Sr7Ni (C2/c) by r2SCAN -> energy above hull 12 meV/atom, cohesive energy 2.15 eV/atom, states at Fermi level 0.71 per eV per atom, unenhanced Sommerfeld coefficient 13.36 mJ/(mol K²), density 2.81 g/cm³